DFT (r2SCAN) gives AlB3C3 [#167] a magnetic moment of 0.00 μB/formula unit. HSE06+D3 predicts that dihydrogen monoxide [#20] has a total spin moment per formula unit of 0.00 μB.